DFT results

When Ag8Cu [P-1] is calculated with DFT-r2SCAN, the cell volume V (Z = 1) is 150.1 Å³.

We ran DFT-PBEsol on Sr2Y2Au2SeS5 [Pm] and found that its cell volume V (12 atoms) is 278.7 Å³.

When Ge3SiTi2 [P3m1, #156] is calculated with optB88-vdW, the cell volume V (6 atoms) is 145.9 Å³ and the volume per atom is 24.31 Å³.

When NpNi2Si2 [I4/mmm] is calculated with OFR2 (remark: not the ground state), the cell volume V (10 atoms) is 145.6 Å³ and the volume per atom is 14.56 Å³.

When Cd2RhW [Fm-3m, #225] is calculated with DFT-PBEsol, the cell volume V is 263.9 Å³ and the number of formula units Z is 4.

We ran PET-OMAD-S (machine-learned potential) on Al4Li3Mg [P-4m2, #115] and found that its cell volume V (8 atoms) is 133.5 Å³.

We ran PET-OMat-S (machine-learned potential) on Li5N4Re [Pmmn, #59] and found that its cell volume V is 219.6 Å³ and its number of atoms in the cell is 20.

We ran DFT-r2SCAN on GaPZr2 [Cmcm, #63] and found that its cell volume V (16 atoms) is 303.4 Å³ and its volume per atom is 18.96 Å³.

When BO2Rb [R-3c, #167] is calculated with r2SCAN+rVV10, the cell volume V (hexagonal axes, Z = 18) is 1125 Å³ and the volume per atom is 15.63 Å³.

We ran DFT-r2SCAN on LaLi [Pm-3m, #221] and found that its cell volume V is 60.13 Å³, its number of formula units Z is 1 and its volume per atom is 30.07 Å³.

We ran r2SCAN+rVV10 on In2Sn2O5 [P21/c] and found that its cell volume V (72 atoms) is 1170 Å³ and its volume per atom is 16.25 Å³.

We ran r2SCAN+D4 on BrHS [P21, #4] and found that its cell volume V (6 atoms) is 123.5 Å³.

We ran DFT-r2SCAN on O6ReTa [P21, #4] and found that its cell volume V is 215.0 Å³ and its number of atoms in the cell is 16.

When V3CP [Cmcm] is calculated with DFT-r2SCAN, the cell volume V is 223.8 Å³ and the number of atoms in the cell is 20.

When La2FeScSe6 [Fm-3m] is calculated with DFT-PBEsol, the cell volume V (Z = 4) is 911.8 Å³.

When antiperovskite HLi3Se is calculated with PET-MAD-S 1.6 (machine-learned potential), the cell volume V (5 atoms) is 61.06 Å³.

We ran DFT-HSE06 on Au5Cr [Cmmm, #65] and found that its cell volume V (Z = 2) is 207.7 Å³.

When NTa [P63/mmc, #194] is calculated with DFT-PBE, the cell volume V is 43.17 Å³, the number of atoms in the cell is 4 and the volume per atom is 10.79 Å³.

When TiNbCu [P4/nmm] is calculated with DFT-r2SCAN, the cell volume V is 92.64 Å³, the number of atoms in the cell is 6 and the volume per atom is 15.44 Å³.

When Ni5GaAs [P4/mmm] is calculated with SevenNet-l3i5 (machine-learned potential), the cell volume V (7 atoms) is 86.36 Å³.

When SSeZn2 [P3m1, #156] is calculated with Stillinger-Weber (force field), the cell volume V is 170.6 Å³ and the number of formula units Z is 2.

We ran DFT-r2SCAN on AgCuGeHgTe4 [I-4, #82] and found that its cell volume V (Z = 2) is 486.6 Å³.

We ran PET-OMat-S (machine-learned potential) on CSi2Ti6 [P-62m, #189] and found that its cell volume V (Z = 1) is 128.3 Å³.

When HgS2Zn [Pna21, #33] is calculated with DFT-r2SCAN, the cell volume V (16 atoms) is 360.3 Å³.

When Zn6SSe5 [Cm] is calculated with Stillinger-Weber (force field), the cell volume V (Z = 2) is 535.1 Å³.

When S [Pm-3m] is calculated with optB88-vdW, the cell volume V is 17.94 Å³ and the number of atoms in the cell is 1.

We ran DFT-r2SCAN on F6Na2Nb [P42/mnm, #136] and found that its cell volume V (Z = 2) is 256.7 Å³.

We ran DFT-r2SCAN on MnOS4Zn4 [Cm, #8] and found that its cell volume V (Z = 2) is 360.6 Å³ and its volume per atom is 18.03 Å³.

When CrO2Sn [P63/mmc, #194] is calculated with DFT-PBEsol, the cell volume V is 104.9 Å³ and the number of formula units Z is 2.

We ran DFT-HSE06 on N6Ta4TiV [P-6, #174] and found that its cell volume V is 128.5 Å³, its number of atoms in the cell is 12 and its volume per atom is 10.71 Å³.

We ran DFT-PBEsol on O6Sc2SnSr [R32, #155] and found that its cell volume V (hexagonal axes) is 383.7 Å³ and its number of formula units Z is 3.

We ran DFT-r2SCAN on Hg2SSe [P3m1, #156] and found that its cell volume V is 111.1 Å³ and its number of formula units Z is 1.